r2SCAN+D3(BJ) run on HgGaCl4 (P-1) finished: cell volume = 321.4 Å³, number of atoms in the cell = 12
r2SCAN run on Li5AgSb2 (P-4m2) finished: unit cell volume = 142.4 Å³, number of formula units Z = 1, volume per atom = 17.80 Å³
r2SCAN run on Ti11Mo10Al59 (P2/m) finished: unit cell volume = 1218 Å³, number of atoms in the cell = 80
CHGNet 0.3.0 (machine-learned potential) run on AlGa3N4 (P-43m) finished: cell volume = 91.31 Å³, number of formula units Z = 1, volume per atom = 11.41 Å³
r2SCAN run on Ba2Y2S5 (P2/m) finished: unit-cell volume = 503.6 Å³, number of atoms in the cell = 18
optB86b-vdW run on HfZrBI2 (P3m1) finished: unit cell volume = 117.7 Å³, number of formula units Z = 1, volume per atom = 23.54 Å³
WC run on HfTiNbN3 (P3m1) finished: unit-cell volume (Z = 1) = 63.21 Å³
HSE06 run on LiAg3Sr4As4 (I-42m) finished: unit-cell volume = 585.2 Å³, number of formula units Z = 2
r2SCAN+rVV10 run on Zr4C2O (C2/m) finished: cell volume V = 202.0 Å³, number of atoms in the cell = 14
PET-OMat (a learned potential that was trained on PBE), at its own relaxed structure and not DFT's run on rock-salt rubidium bromide finished: cell volume V = 346.0 Å³, number of atoms in the cell = 8
r2SCAN run on SnHg3STe3 (Pmm2) finished: conventional cell volume (Z = 1) = 221.3 Å³, volume per atom = 27.66 Å³
MACE-MPA-0 (machine-learned potential) run on SiGe (Pmma) finished: conventional cell volume = 86.76 Å³, number of formula units Z = 2, volume per atom = 21.69 Å³
PBEsol run on ScInN2 (P4/mmm) finished: cell volume V = 47.62 Å³, number of formula units Z = 1, volume per atom = 11.91 Å³
LDA run on Pb4SeTe3 (Cmmm) finished: unit cell volume = 496.0 Å³, number of formula units Z = 2
PBE run on lithium hexafluoroarsenate(V) (R-3) finished: volume of the conventional unit cell (hexagonal axes) = 307.2 Å³, number of atoms in the cell = 24
PET-MAD-S 1.6 (machine-learned potential) run on ZnSn3Te4 (Pm-3m) finished: cell volume V = 242.1 Å³, number of formula units Z = 1